Calculated properties

formula & symmetry & method & result \\
\hline
gallium(III) phosphide & - & DFT (PBEsol) & cell volume V 160.7 Å³; number of formula units Z 4 \\
TaRh & P4/mmm, tetragonal & BEEF-vdW & cell volume V 32.08 Å³; number of atoms in the cell 2 \\
TmAu3 & Pmmn, orthorhombic & MS2 & cell volume V 148.2 Å³; number of formula units Z 2; volume per atom 18.52 Å³ \\
CdMoF6 & R-3, rhombohedral & r²SCAN+U & cell volume V (hexagonal axes, 24 atoms) 354.5 Å³ \\
In2AlN2Sb & I-4m2, tetragonal & DFT (PBE) & cell volume V 226.5 Å³; number of formula units Z 2 \\
Zr3SSe5 & P31m, trigonal & rVV10 & cell volume V (9 atoms) 230.5 Å³ \\
BaPd2Ga2 & I4/mmm, tetragonal & DFT (r2SCAN) & cell volume V (Z = 2) 221.4 Å³ \\
alpha-krypton difluoride & - & rev-vdW-DF2 & cell volume V (6 atoms) 114.1 Å³ \\
Ba2LaNbO6 & C2/m, monoclinic & SevenNet-0 (machine-learned potential) & cell volume V (20 atoms) 333.7 Å³ \\
ZrCo2Rh5 & P4/mmm, tetragonal & DFT (r2SCAN) & cell volume V (Z = 1) 111.8 Å³ \\
Ta2Pd & P4/nmm, tetragonal & EAM (force field) & cell volume V (6 atoms) 104.6 Å³; volume per atom 17.44 Å³ \\
ordered Hg0.25Zn0.75S & Amm2, orthorhombic & DFT (PBEsol) & cell volume V (16 atoms) 330.2 Å³ \\